First-principles data

According to HSE06 + SOC, valence-band holes in VCuK2S4 (Fddd, no. 70) has a Seebeck coefficient at 600 K and a carrier concentration of 1e+18 cm⁻³ of 744 μV/K, a Seebeck coefficient at 600 K and a carrier concentration of 1e+19 cm⁻³ of 546 μV/K, a Seebeck coefficient at 600 K and a carrier concentration of 1e+20 cm⁻³ of 349 μV/K and a Seebeck coefficient at 600 K and a carrier concentration of 1e+21 cm⁻³ of 161 μV/K.

At the PBEsol level, AlCu2Nb (P4/mmm, no. 123) (remark: without LO-TO splitting) shows a top zone-centre optical mode of 296 cm⁻¹.